r²SCAN+rVV10 predicts that Li4Ba5Cd2S9 (R-3m) has a cell volume (hexagonal axes) of 1552 Å³, a number of formula units Z of 3 and a volume per atom of 25.87 Å³.

HSEsol predicts that Ca6N2Te3 (R-3c, #167) has a cell volume (hexagonal axes) of 1597 Å³, a number of atoms in the cell of 66 and a volume per atom of 24.19 Å³.

hybrid DFT (HSE06) predicts that Ga2SiSe (I-42d, #122) has a cell volume of 370.4 Å³, a number of formula units Z of 4 and a volume per atom of 23.15 Å³.

DFT (LDA) predicts that NiPtSi (P4/nmm, #129) has a cell volume (Z = 2) of 73.66 Å³ and a volume per atom of 12.28 Å³.

r²SCAN+rVV10 predicts that Sr14Sn3As12 (R3, #146) has a cell volume (hexagonal axes) of 2550 Å³, a number of atoms in the cell of 87 and a volume per atom of 29.31 Å³.

r²SCAN+rVV10 predicts that perovskite KNiF3 (Pm-3m) has a cell volume of 62.90 Å³ and a number of formula units Z of 1.

r²SCAN+rVV10 predicts that Ta2In (P4/nmm, #129) has a cell volume (Z = 2) of 116.2 Å³ and a volume per atom of 19.36 Å³.

MS2 predicts that 3C-SiC (F-43m, #216) has a cell volume (8 atoms) of 83.12 Å³ and a volume per atom of 10.39 Å³.

rVV10 predicts that GeBi2STe3 (R3m, #160) has a cell volume (hexagonal axes) of 669.0 Å³, a number of atoms in the cell of 21 and a volume per atom of 31.86 Å³.

DFT (r2SCAN) predicts that cubic Rb2Te has a cell volume of 625.6 Å³, a number of formula units Z of 4 and a volume per atom of 52.13 Å³.

r²SCAN+D3(BJ) gives CdCl2 (R-3m, #166) a cell volume (hexagonal axes, 9 atoms) of 222.1 Å³.

DFT (r2SCAN) gives LiSr2OsN4 (P21/m) a cell volume of 237.0 Å³ and a number of formula units Z of 2.

PET-OMat-S (machine-learned potential) gives In4AlAs4Sb (R3m, #160) a cell volume (hexagonal axes) of 892.4 Å³, a number of formula units Z of 3 and a volume per atom of 29.75 Å³.

DFT (r2SCAN) gives BePbAsP (R3m, #160) a cell volume (hexagonal axes, 12 atoms) of 269.3 Å³.

r²SCAN+U gives CdNi(SO4)2 (P-3m1) a cell volume (12 atoms) of 143.9 Å³.

DFT-PBE predicts that Cs2MnCl6 (Fm-3m, #225) has a cell volume of 1165 Å³, a number of formula units Z of 4 and a volume per atom of 32.37 Å³.